First-principles data

At the r²SCAN level, Ru2WSi (space group P4/mmm) shows a conventional cell volume (4 atoms) of 53.84 Å³.
At the PBEsol level, Ca2 H4 Ir1 (space group No. 139) shows a unit cell volume (14 atoms) of 178.4 Å³.
At the r²SCAN+rVV10 level, Ca2 Cu1 Li1 Sb4 (space group No. 115) shows a unit cell volume (Z = 1) of 193.0 Å³.
According to r²SCAN, MnCo3Sb12 (space group R-3) has a volume of the conventional unit cell (hexagonal axes) of 1151 Å³ and a number of formula units Z of 3.
According to SevenNet-0 (machine-learned potential), Ge4 Si3 Zr1 (space group No. 156) has a unit cell volume (Z = 2) of 367.8 Å³ and a volume per atom of 22.98 Å³.
According to r²SCAN, Hg1 Mg1 S3 Se1 Zn2 (space group No. 8) has a unit cell volume of 362.8 Å³, a number of formula units Z of 2 and a volume per atom of 22.67 Å³.
According to SOGGA, Ag4 Sc1 Ti1 (space group No. 123) has a cell volume V (6 atoms) of 102.1 Å³.
According to PBE+D3(BJ), CsO (space group Immm) has a unit cell volume (8 atoms) of 211.4 Å³.
At the r²SCAN+U level, Al1 Mn1 O5 Y1 (space group No. 55) shows a unit cell volume (32 atoms) of 337.0 Å³.
At the r²SCAN+U level, Ba16 Cu7 Hf1 O48 Te7 Th1 (space group No. 123) shows a cell volume (80 atoms) of 1122 Å³.
At the r²SCAN level, Co3 Ni1 Ti6 (space group No. 11) shows a cell volume (20 atoms) of 283.0 Å³.
At the r²SCAN+rVV10 level, Ce1 Rb3 Sc2 Te6 (space group No. 12) shows a unit-cell volume of 856.6 Å³ and a number of atoms in the cell of 24.